When Cu2InAlO4 (No. 164) is calculated with PBEsol, the unit cell volume is 93.64 Å³, the number of formula units Z is 1 and the volume per atom is 11.71 Å³.
When HfNbSi2C4 (P3m1) is calculated with PBEsol, the unit cell volume (Z = 1) is 100.2 Å³.
When Ba2Mn3Sb2Te2 (No. 115) is calculated with r²SCAN, the unit cell volume is 279.8 Å³, the number of formula units Z is 1 and the volume per atom is 31.09 Å³.
When BaLaMnO4 (No. 129) is calculated with r2SCAN+U+rVV10, the unit cell volume (Z = 2) is 201.0 Å³ and the volume per atom is 14.36 Å³.